r²SCAN+SOC run on orthorhombic SiP (space group Cmc21) finished: intrinsic carrier conc. (T = 900 K) = 3e+16 cm⁻³
HSE06+SOC run on RhSiTe (space group P2_1/c, no. 14) finished: intrinsic carrier conc. (T = 600 K) = 7.8e+15 cm⁻³, intrinsic carrier conc. (T = 900 K) = 4.5e+17 cm⁻³